Calculated properties

[vdW-DF2] monoclinic W2MoTe6 [C2/m, monoclinic]: cell volume V = 538.9 Å³, number of formula units Z = 2, volume per atom = 29.94 Å³
[DFT-PBE] rhombohedral BeCu4O6 [R-3m, rhombohedral]: cell volume V (hexagonal axes) = 387.1 Å³, number of atoms in the cell = 33, volume per atom = 11.73 Å³
[GFN1-xTB (tight binding)] monoclinic ordered CoNiGe0.5Si1.5 [Pm, monoclinic]: cell volume V = 103.6 Å³, number of atoms in the cell = 8
[DFT (r2SCAN)] triclinic SrBiCo2O6 [P1, triclinic]: cell volume V (10 atoms) = 113.3 Å³
[DFT (r2SCAN)] cubic NaGdIrH6 [F-43m, cubic]: cell volume V = 361.8 Å³, number of formula units Z = 4
[PET-OMat-S (machine-learned potential)] tetragonal LaNi2Si2 [I4/mmm, tetragonal]: cell volume V = 163.4 Å³, number of formula units Z = 2
[MS-PBEl] monoclinic Sb3AlNAs3 [Cm, monoclinic]: cell volume V (Z = 2) = 400.5 Å³, volume per atom = 25.03 Å³
[BLYP] rock-salt TaC: cell volume V = 92.77 Å³, number of formula units Z = 4
[DFT (LDA)] Ca3SiO [Pm-3m]: cell volume V = 97.13 Å³, number of atoms in the cell = 5
[DFT (r2SCAN)] monoclinic Ba2Ir3Pt [C2/c, monoclinic]: cell volume V = 493.5 Å³, number of formula units Z = 4
[r2SCAN+rVV10] orthorhombic HfRhNiCu [Pmmm, orthorhombic]: cell volume V = 54.62 Å³, number of formula units Z = 1, volume per atom = 13.65 Å³
[PET-OMat-S (machine-learned potential)] cubic Ta6GaSb [Pm-3, cubic]: cell volume V = 145.2 Å³, number of atoms in the cell = 8, volume per atom = 18.15 Å³